Computed values

r2SCAN+U gives CsTiF4 in P4/nmm an average Cs Bader charge of 0.94 e, an average Ti Bader charge of 2.21 e and an average F Bader charge of -0.79 e.
r2SCAN+U predicts that alpha-CrPO4-type SrCo2Fe(PO4)3 has a square root of the per-axis mean-square displacement (MSD) of Sr at 0 K of 0.043 Å, a square root of the per-axis mean-square displacement (MSD) of Co at 0 K of 0.041 Å, a square root of the per-axis mean-square displacement (MSD) of Fe at 0 K of 0.039 Å, a square root of the per-axis mean-square displacement (MSD) of P at 0 K of 0.039 Å and a square root of the per-axis mean-square displacement (MSD) of O at 0 K of 0.056 Å.
r2SCAN gives Ca2FeRh2 in Immm, orthorhombic an elastic stiffness constant C44 of 24.7 GPa, an elastic stiffness constant C55 of 30.0 GPa and an elastic stiffness constant C66 of 43.7 GPa.
HSE06 gives the (101) surface of Ba2CuWO6 in I4/mmm (ending in half a plane of Cu over BaO2, from the bulk band edges) a surface ionization potential of 5.6 eV.
LDA gives the (001) ZrNi4P2 surface in P4_2/mnm, tetragonal (5.3 Å thick layer) a workfunction of 4.7 eV.
HSE06 predicts that Cd substituting for Al (7-fold site) in SrY2Ag2Al7 in R-3m (1 in 28) (remark: doubtful: it includes the strain energy of another functional's geometry) has a substitutional energy of 0.5 eV.
r2SCAN gives Tl3Zn2PdF9 in P-3m1, trigonal a formation enthalpy of -2.1 eV per atom.
r2SCAN gives AgCu2F6 in C2/m, monoclinic an elastic stiffness constant C46 of 7.0 GPa.